Nd3Ga (space group Pm-3m) | r²SCAN | formation energy: -0.29 eV/atom
orthorhombic HfZrCo (space group Fddd) | r²SCAN | formation energy: -0.16 eV/atom